Simulation summary

With r2SCAN, we obtain for WC-type HfS (P-6m2) a shear modulus of 101 GPa and an E of 251 GPa.